DFT (r2SCAN) gives BiMoN3 (#40) a mean electron mass of 0.42 m_e.
r2SCAN+SOC gives TlMgYCl6 (#149) a mean electron mass of 1.26 m_e.
rev-vdW-DF2 gives Na4SrTe2F2 (P4/mmm) a mean electron mass of 0.38 m_e.
HSE06 with spin-orbit coupling where it matters, over all directions predicts that TiO(SO4) (#62) has a mean electron mass of 1.22 m_e.
DFT (r2SCAN) gives Li8PuS6 (R-3) a mean electron mass of 17.00 m_e.
mBJ predicts that Cs2Al2Sb2S (#12) has a mean electron mass of 0.33 m_e.
DFT (LDA) gives GaAlP2 (P3m1) a mean electron mass of 0.27 m_e.
DFT (LDA) predicts that RbKMgH4 (#107) has a mean electron mass of 0.42 m_e.
AK13 predicts that MgZnHfO4 (#74) has a mean electron mass of 0.54 m_e.
r2SCAN+rVV10 predicts that C7H7NO3S (P-1) has a mean electron mass of 4.40 m_e.
DFT (r2SCAN) gives BiRhO3 (#12) a mean electron mass of 0.58 m_e.
r2SCAN+U predicts that RbUV2O8 (P-3m1) has a mean electron mass of 1.80 m_e.
r2SCAN+D3(BJ) predicts that SrN3I (#11) has a mean electron mass of 1.04 m_e.
DFT (r2SCAN) predicts that K3SnF7 (Cm) has a mean electron mass of 0.73 m_e.
r2SCAN+U+rVV10 predicts that TiGeO3 (#87) has a mean electron mass of 1.00 m_e.
DFT (r2SCAN) gives AmOF (R-3m) a mean electron mass of 12.00 m_e.